Simulation summary

Task: estimate the r²SCAN result for La2Cu3ZnSn4 (P-4m2, No. 115) (under biaxial strain of -0.75% in the (001) plane).
Answer: volume 22 Å³ per atom

Task: estimate the r²SCAN+rVV10 result for Sn2Se3 (tin sesquiselenide) (C2/m, No. 12).
Answer: volume 26 Å³ per atom